First-principles data

* Ta2CO (P3m1): PBEsol direction-averaged ρλ 52.76 10⁻¹⁶ Ω m², in-plane ρλ product 45.71 10⁻¹⁶ Ω m², c-axis resistivity scaling figure of merit (ρ_0λ) 76.29 10⁻¹⁶ Ω m², ν_VRH 0.371, polycrystalline longitudinal elastic wave velocity v_l 5.022 km/s, polycrystalline transverse sound velocity 2.273 km/s